First-principles data

1. rhombohedral V4MoSe10 [R3m]: r²SCAN+rVV10 mean Bader basin volume V_Bader of V 9.9 Å3, mean Bader basin volume V_Bader of Mo 13.9 Å3, mean Bader basin volume V_Bader of Se 25.5 Å3
2. rhombohedral ScCuAu4Al2 [R-3m]: r²SCAN color coordinate L* 80, redness (a*) 2, color parameter b* 2, CIELAB chroma C* 3
3. orthorhombic Ca2CdAs2 [Cmc21], (130) surface: r²SCAN surface ionization potential (IP) 3.7 eV
4. rhombohedral Rb2HgNpBr6 [R-3]: r²SCAN+rVV10 E_form -1.6 eV per atom